First-principles data

* Ru3Pt (Imm2): r2SCAN+rVV10 unit cell volume (8 atoms) 110.4 Å³